Simulation summary

At the DFT-r2SCAN level, RbLaBe2F8 [R-3] shows a unit-cell volume (hexagonal axes, 36 atoms) of 520.9 Å³. At the DFT-r2SCAN level, Pt<sub>4</sub>Rb<sub>2</sub>S<sub>5</sub>Se [Cm] shows a volume of the conventional unit cell of 596.8 Å³ and a number of formula units Z of 2. According to DFT-PBEsol, Sn2GeN4 [P21/m] has a cell volume V (Z = 2) of 212.3 Å³ and a volume per atom of 15.16 Å³. At the PBE+U level, Cs2RbMn2F9 [P63/mmc] shows a unit cell volume of 536.2 Å³ and a number of formula units Z of 2. At the DFT-r2SCAN level, Co<sub>3</sub>CuSi<sub>8</sub> [Pm-3m] shows a unit-cell volume of 153.4 Å³, a number of atoms in the cell of 12 and a volume per atom of 12.78 Å³. At the DFT-r2SCAN level, C<sub>5</sub>MoSi<sub>3</sub>Ta [P3m1] shows a unit cell volume of 115.9 Å³, a number of atoms in the cell of 10 and a volume per atom of 11.59 Å³. At the SevenNet-l3i5 (machine-learned potential) level, Cu<sub>2</sub>PS<sub>4</sub> [I-42m] shows a unit cell volume of 276.5 Å³ and a number of atoms in the cell of 14. At the SCAN level, AuInTi [F-43m] shows a cell volume V (Z = 4) of 243.4 Å³ and a volume per atom of 20.28 Å³. According to DFT-PBEsol, Sc3Al2InN6 [Cm] has a unit cell volume (24 atoms) of 253.2 Å³. According to mBEEF, Ba<sub>2</sub>C<sub>4</sub>CaO<sub>12</sub>Sr [Pm] has a conventional cell volume (20 atoms) of 289.3 Å³. According to DFT-PBE, Ga<sub>2</sub>ScSi<sub>2</sub>Ta [C2] has a conventional cell volume of 199.8 Å³ and a number of atoms in the cell of 12. According to EAM (force field), hcp Ni has a volume of the unit cell (2 atoms) of 21.47 Å³. At the BEEF-vdW level, Cs<sub>2</sub>CuNbSe<sub>4</sub> [Fddd] shows a unit-cell volume of 2340 Å³ and a number of atoms in the cell of 64. According to DFT-HSE06, B1 AlN has a unit-cell volume (Z = 4) of 65.44 Å³. At the DFT-PBEsol level, Au<sub>4</sub>InNi [P4/mmm] shows a unit-cell volume (Z = 1) of 99.53 Å³. According to r²SCAN+rVV10, Si<sub>3</sub>Te<sub>4</sub> [R-3m] has a cell volume (hexagonal axes, Z = 3) of 536.9 Å³. At the PW91 level, NbSiTa [P3m1] shows a volume of the conventional unit cell (Z = 1) of 53.39 Å³. According to PET-OMAD-S+D3(BJ) (machine-learned potential), delafossite YCuO2 [R-3m] has a volume of the unit cell (hexagonal axes, Z = 3) of 177.0 Å³. According to DFT (LDA), LaGa4 [I4/mmm] has a unit cell volume of 195.2 Å³ and a number of atoms in the cell of 10. According to DFT-HSE06, AuBaO<sub>2</sub> [C2/m] has a cell volume (Z = 2) of 186.3 Å³. At the DFT-r2SCAN level, B<sub>3</sub>BeO<sub>2</sub>Sc<sub>4</sub> [P-6m2] shows a cell volume V of 108.3 Å³ and a number of atoms in the cell of 10. At the PET-OMat-S (machine-learned potential) level, AuInSr [Pnma] shows a cell volume of 324.4 Å³, a number of atoms in the cell of 12 and a volume per atom of 27.03 Å³. According to DFT-PBE, Lu<sub>2</sub>Zn<sub>17</sub> [R-3m] has a conventional cell volume (hexagonal axes, Z = 3) of 906.1 Å³ and a volume per atom of 15.90 Å³. At the DFT-PBE level, wurtzite FLi shows a conventional cell volume of 41.26 Å³ and a number of formula units Z of 2.